Computed values

According to Tersoff (force field), 4H-Ge (P63/mmc) has a volume of the unit cell (8 atoms) of 181.0 Å³.